Formula & Symmetry & Theory & S$_{vib}$(50 K) [J/(mol K)] & S$_{vib}$(100 K) [J/(mol K)] & S$_{vib}$(200 K) [J/(mol K)] & S$_{vib}$(298 K) [J/(mol K)] & S$_{vib}$(600 K) [J/(mol K)] & S$_{vib}$(1000 K) [J/(mol K)] \\
\hline
CaPd3In2 & P63/mmc & r2SCAN & 33.6 & 96.0 & 185.4 & 242.4 & 345.0 & 421.2 \\
trigonal BaBPO$_{5}$ & P3$_{2}$21 & r2SCAN & 12.0 & 38.4 & 88.8 & 131.2 & 234.4 & 325.6 \\